Calculations on Ca3Mg7Pd4 [C2/m] with DFT-r2SCAN yield a formation enthalpy of -0.5 eV atom⁻¹.